{"compound": "perite (PbBiO2Cl)", "method": "DFT (r2SCAN)", "net magnetic moment [μB/formula unit]": 0.00}
{"compound": "AlPO4-34", "space_group": "R-3", "method": "r2SCAN+rVV10", "total magnetic moment per formula unit [μB]": 0.00}
{"compound": "iron chromium oxide Fe2Cr4O15", "space_group": "C2, monoclinic", "method": "r2SCAN+U+rVV10", "magnetic moment [μB/formula unit]": 0.00}
{"compound": "CuC4N10H10Cl2", "space_group": "P-1, triclinic", "method": "r2SCAN+rVV10", "total spin moment [μB/formula unit]": 1.00}
{"compound": "scandium aluminum silicide Sc2Al5Si", "space_group": "P4/mmm, tetragonal", "method": "r2SCAN+rVV10", "magnetic moment [μB/formula unit]": 0.00}
{"compound": "Fe-Pd-Pt-Ni compound Fe4PdPtNi10", "space_group": "P2/m, monoclinic", "method": "DFT (r2SCAN)", "remark": "another spin order may be lower", "magnetic moment [μB per formula unit]": 20.43}
{"compound": "hexagonal Hg2NBr", "method": "r2SCAN+rVV10", "total spin moment per formula unit [μB]": 0.00}
{"compound": "Sr-Y-Mg compound SrYMg2", "space_group": "P4/mmm, tetragonal", "method": "DFT (r2SCAN)", "total spin moment [μB per formula unit]": 0.00}
{"compound": "Mn-Ir compound MnIr2", "space_group": "Cmmm, orthorhombic", "method": "DFT (r2SCAN)", "remark": "other calculations of this phase find no net moment", "net moment per formula unit [μB]": 2.76}
{"compound": "thallium aluminum selenide TlAlSe2", "space_group": "I4/mcm, tetragonal", "method": "hybrid DFT (HSE06)", "total magnetic moment per formula unit [μB]": 0.00}
{"compound": "Mn-In compound MnIn", "space_group": "P4/mmm, tetragonal", "method": "hybrid DFT (HSE06)", "remark": "other calculations of this phase find no net moment", "total magnetization [μB per formula unit]": 4.36}
{"compound": "BaThO3", "space_group": "I4/mmm", "method": "DFT (r2SCAN)", "net moment [μB/formula unit]": 0.00}
{"compound": "MnFePBr", "space_group": "Pmm2, orthorhombic", "method": "DFT (LDA)", "remark": "another spin order may be lower", "total spin moment [μB/formula unit]": 3.97}
{"compound": "Zn-Co-Ni compound Zn2CoNi", "space_group": "C2/m, monoclinic", "method": "DFT (r2SCAN)", "remark": "another spin order may be lower", "net moment per formula unit [μB]": 1.95}
{"compound": "MnFe7", "space_group": "Fm-3m", "method": "TM", "magnetic moment [μB/formula unit]": 21.72}
{"compound": "sodium lutetium gold oxide NaLu2AuO4", "space_group": "P-3m1, trigonal", "method": "r2SCAN+rVV10", "total spin moment [μB/formula unit]": 0.00}
{"compound": "strontium platinum germanide SrPtGe", "space_group": "Pnma, orthorhombic", "method": "DFT-PBE", "total magnetic moment [μB/formula unit]": 0.00}
{"compound": "Heusler VCo2Sn", "method": "WC", "total magnetic moment [μB per formula unit]": 2.93}
{"compound": "MnAl3Si2As3Se", "space_group": "R3m, rhombohedral", "method": "hybrid DFT (HSE06)", "magnetic moment per formula unit [μB]": 0.00}
{"compound": "A15 Cr3Si", "method": "HSE06+D3", "remark": "in its own antiferromagnetic order", "magnetic moment [μB/formula unit]": 0.00}
{"compound": "Zr-Zn-Pb compound Zr5ZnPb3", "space_group": "P63/mcm, hexagonal", "method": "DFT (r2SCAN)", "total magnetic moment [μB/formula unit]": 0.00}
{"compound": "Rh-Co-Zn compound RhCo3Zn4", "space_group": "P4/mmm, tetragonal", "method": "DFT (LDA)", "remark": "another spin order may be lower", "magnetic moment [μB/formula unit]": 2.09}
{"compound": "clinopyroxene CaCoSi2O6", "method": "r2SCAN+U", "total magnetic moment [μB per formula unit]": 0.00}
{"compound": "ScTaC", "space_group": "P-3m1", "method": "DFT (r2SCAN)", "total magnetic moment per formula unit [μB]": 0.00}
{"compound": "Li3BiBrCl5", "space_group": "P1", "method": "DFT-PBEsol", "net moment [μB/formula unit]": 0.00}
{"compound": "Cs4AmF10", "space_group": "C2/m", "method": "DFT (r2SCAN)", "total magnetic moment per formula unit [μB]": 3.0}
{"compound": "Rb2GeS3", "space_group": "C2/m, monoclinic", "method": "DFT (r2SCAN)", "total spin moment per formula unit [μB]": 0.00}
{"compound": "Pt-Ni-Al compound Pt6Ni5Al", "space_group": "C2/m, monoclinic", "method": "HSE12", "total magnetic moment per formula unit [μ_B]": 7.87}
{"compound": "GaGeSe", "space_group": "R-3m, rhombohedral", "method": "hybrid DFT (HSE06)", "magnetic moment [μB per formula unit]": 0.00}
{"compound": "Mo3Ga3Ge2As", "space_group": "Fdd2", "method": "r2SCAN+rVV10", "remark": "the magnetic order is undecided", "total magnetic moment [μB per formula unit]": 1.10}
{"compound": "Ti2O3(C2O4)", "space_group": "C2/m, monoclinic", "method": "r2SCAN+D4", "total magnetic moment [μB/formula unit]": 0.00}
{"compound": "Cu2CTe3", "space_group": "Imm2, orthorhombic", "method": "r2SCAN+rVV10", "total spin moment [μB per formula unit]": 0.00}